Compound & Symmetry & Functional & Result \\
\hline
Hg₂Cd₃S₄Se & R3m, no. 160 & Stillinger-Weber (force field) & cell volume (hexagonal axes) 765.6 Å³; number of formula units Z 3 \\
rutile GeO2 & P42/mnm & SevenNet-l3i5 (machine-learned potential) & volume of the unit cell 58.38 Å³; number of formula units Z 2 \\